Calculated properties

Within r2SCAN+rVV10, CsPa2Cl8 (space group P-1) is found to have a magnetisation of 0.10 T. tetragonal PmYNb2O8 (space group #82) was studied in r2SCAN shifted to the HSE06 gap, where its refractive index at 589 nm (across c) equals 2.14 and its refractive index at 589 nm (along c) equals 2.06. the BaZrO3(100) [Pm-3m]/Mo2N(001) [I41/amd] interface was studied in r2SCAN+rVV10 (remark: carriers leaked into the film; this method missed its lab check), where its electronic permittivity of the film along the normal equals 4.51. Within DFT (r2SCAN), triclinic LaNiCu2 (space group #2) is found to have a nearest neighbours (Ni–Ni) of 2.40 Å, a nearest neighbours (Ni–Cu) of 2.46 Å and a nearest neighbours (La–Ni) of 2.92 Å. orthorhombic PbCdUO6 (space group #65) was studied in DFT (r2SCAN), where its density equals 8.41 g/cm³, its energy above competing phases equals 34 meV/atom and its cohesive energy equals 4.99 eV/atom. Within DFT (r2SCAN), the orthorhombic Cs4Zn3F10 (001) surface (space group #64) (a half layer of F termination above Zn, from the bulk band edges) is found to have a surface ionization energy of 7.35 eV. Within DFT (r2SCAN), tetragonal MnCu2Al3 (space group #123) is found to have a field gradient Vzz (Mn) of 4.59 ×10²¹ V/m², a field gradient's asymmetry (Mn) of 0.00, a quadrupole coupling size (Mn) of 36.6 MHz, a highest NQR line (Mn) of 11.0 MHz, a field gradient Vzz (Cu) of 0.92 ×10²¹ V/m² and a field gradient's asymmetry (Cu) of 0.00. Sr2MgPd4Ge3 (space group P-4m2) was studied in DFT (r2SCAN), where its mean Bader basin volume (Sr) equals 18.4 Å³, its mean Bader basin volume (Mg) equals 6.8 Å³, its mean Bader basin volume (Pd) equals 24.1 Å³ and its mean Bader basin volume (Ge) equals 20.3 Å³. A nitrogen-for-tellurium substitution (N_Te) in orthorhombic Cd4Te3Se (space group #25) (Wyckoff site 2g, x = 0, y = 0.26, z = 0.76) was studied in r2SCAN+rVV10 with HSE06 band edges, where its transition level above valence band (0/-1) equals 0.04 eV and its transition level below conduction band (0/-1) equals 1.35 eV. DyCrB4 (space group Pbam) was studied in DFT (r2SCAN), where its resistivity times mean free path along worst axis equals 274 ×10⁻¹⁶ Ω m². Within DFT (r2SCAN), rhombohedral TlZn3GaO6 (space group #160) is found to have an electron effective mass of 0.22 electron masses. the orthorhombic Hg2BeTe3 (100) surface (space group #36) (Hg termination above Te, from the bulk band edges) was studied in r2SCAN+rVV10, where its surface ionization energy equals 5.07 eV.